First-principles data

Calculations on GeSb2Te4 [R3m] with r2SCAN+rVV10 yield a highest mode slope of 1.4 cm-1/GPa, a highest mode Gruneisen parameter of 0.24, a least Gruneisen parameter of modes from 50 cm-1 of 0.1 and a bulk modulus of 31 GPa.